First-principles data

Calculations on Rh$_5$AuGa$_4$ (space group #123) with the RPA on a reaction (on r²SCAN's orbitals) yield a RPA reaction energy for release of solid Ga of 1.46 eV per Ga atom.